According to r2SCAN+rVV10, double perovskite Cs2AgInBr6 (Fm-3m) has a D_calc of 4.88 g/cm^3, an energy relative to competing phases of -3 meV per atom and a cohesive energy of 3.00 eV per atom. As measured, Ba2O4Sn (I4/mmm) has a density of 6.4 g/cm³ (nanostructure, experimental, nanocrystalline powder, hydrostatic in toluene). At the DFT-r2SCAN level, K2NiF4-type Ba2O4Sn shows a D_calc of 6.60 g/cm^3, an energy relative to competing phases of -30 meV per atom and a cohesive energy of 5.28 eV per atom. At the DFT-r2SCAN level, rhombohedral Au4Pt13Sr2 (R-3m) shows a D_calc of 16.60 g/cm^3, a cohesive energy of 5.12 eV per atom and a DOS(E_F) of 0.793 per eV per atom. Experimentally, AgLuSe2 (orthorhombic, AgErSe2 type, P212121) has a density of 7.64 g/cm³ (X-ray density). At the r2SCAN+rVV10 level, trigonal AgLuSe2 (P-3m1) shows a D_calc of 8.02 g/cm^3, an energy relative to competing phases of 4 meV per atom and a cohesive energy of 4.64 eV per atom. At the DFT-r2SCAN level, triclinic CaF7Rh (P-1) shows a D_calc of 3.75 g/cm^3, an energy relative to competing phases of 3 meV per atom and a cohesive energy of 3.97 eV per atom. At the r2SCAN+rVV10 level, tetragonal F4LiOTa (I-4) shows a D_calc of 5.21 g/cm^3, an energy relative to competing phases of 11 meV per atom and a cohesive energy of 5.73 eV per atom. According to DFT-r2SCAN, monoclinic GeNaO5Os (C2/c) has a D_calc of 6.27 g/cm^3, an energy relative to competing phases of -2 meV per atom and a cohesive energy of 5.00 eV per atom. At the DFT-r2SCAN level, trigonal Ga7Nb2Ni11 (P-3m1) shows a D_calc of 8.87 g/cm^3, an energy relative to competing phases of 37 meV per atom, a cohesive energy of 4.55 eV per atom and a DOS(E_F) of 0.60 per eV per atom. According to DFT-PBE, monoclinic CsGaSe3 (P21/c) has a D_calc of 4.07 g/cm^3, an energy relative to competing phases of -5 meV per atom and a cohesive energy of 3.04 eV per atom. At the DFT-r2SCAN level, rhombohedral AsSY2 (R-3m) shows a D_calc of 5.16 g/cm^3, an energy relative to competing phases of 2 meV per atom, a cohesive energy of 5.59 eV per atom and a DOS(E_F) of 0.30 per eV per atom. Measurements on AlFeNiO4 (spinel, Fd-3m) find a density of 5 g/cm³ (X-ray). At the r2SCAN+U level, tetragonal AlFeNiO4 (P4122) shows a D_calc of 4.91 g/cm^3 and an energy relative to competing phases of 43 meV per atom. Experimentally, BrH4P (P4/nmm) has a density of 2.292 g/cm³ (288 K, buoyancy). At the r2SCAN+D4 level, tetragonal BrH4P (P4/nmm) shows a D_calc of 2.48 g/cm^3 and an energy relative to competing phases of -115 meV per atom.